First-principles data

With revPBE+D3, we obtain for BiMg2VO6 (Pnma) (remark: of the electrons alone, at long wavelengths) an index of refraction of 2.01 and a birefringence magnitude of 0.156.
Calculations on Mg2CoIn (Cmcm) with DFT (r2SCAN) yield a magnetisation μ0M of 0.21 T and a P(EF) of -45 %.
Calculations on interstitial F in Sb16Se21S3 (P-1) with the study of a defect (r2SCAN+rVV10, against HSE06's band edges) yield a defect formation energy (DFE) with EF at the center of the band gap, under defect-favoring growth conditions of 0.37 eV and an interstitial formation energy at mid-gap (elemental reference) of -2.74 eV.
With DFT (r2SCAN), we obtain for Sr₂Fe(CN)₂ (Ibam) a linear pressure coefficient of Eg of 0.5 meV/GPa, a calculated volume deformation potential of the band gap aV of -0.05 eV, a calculated direct band gap deformation potential ∂Eg,dir/∂ln V of -0.64 eV and a B of 98.7 GPa.
With DFT (r2SCAN), we obtain for Y₆MgSi₂Se₁₄ (P3) a formation energy of -1.68 eV/atom.
Calculations on TaNb2C2 (C2/c) (spin-orbit: if heavy) with the Boltzmann equation for a metal (r2SCAN, scaled by Ziman's formula, with PBEsol's spin-orbit correction) yield a phonon-limited resistivity at 77 K from the Ziman formula (r2SCAN, including any spin-orbit correction) of 2.58 micro-ohm cm.
Calculations on Al₂SiO₄(OH)₂ (Pnma) with DFT (r2SCAN) yield a formation energy of -2.62 eV/atom.
With Boltzmann equation in r2SCAN+U, we obtain for Mg₂VO₃ (P3̄m1) (remark: without scattering by spins) a ratio of κph along the most conductive direction to that along the least conductive (300 K, Boltzmann equation, r²SCAN+U) of 1.36, a lowest directional κL at 300 K (r2SCAN+U, phonon BTE) of 24.96 W/(m·K), an orientation-averaged phonon thermal conductivity at T = 300 K from r²SCAN+U Boltzmann transport calculations of 31.02 W/(m·K) and an average κ_lat (r2SCAN+U, 300 K, grain size 50 nm) of 17.0 W/(m·K).
With DFT (r2SCAN), we obtain for a PtAlSi(100) slab (F4̄3m) (top layer half a layer of Pt, then AlSi) a surface formation energy of 1.89 J m⁻².
Calculations on SrRh₄As₂ (P4₂/mnm) with DFT (r2SCAN) yield a L* of 84, a CIELAB a* of -2, a CIELAB b* of 6 and a CIELAB chroma of 7.
Calculations on GaNbO₄ (gallium niobate) (Pnc2) with DFT (r2SCAN) yield an ε_inf of 5.06, an ε_ionic of 20.5, an index of refraction of 2.25, a birefringence magnitude of 0.155, a reflectance R (hν < Eg) of 0.148 and an αe of 8.77 Å³ per formula unit.
Calculations on ordered Cs₀.₅Rb₀.₅TlBr₄ (I4̄) with r2SCAN+rVV10 yield an energy above the convex hull of 23 meV/atom, an E_coh of 2.60 eV/atom, a D_calc of 4.51 g/cc and a DFT+SOC formation energy of -1.076 eV/atom.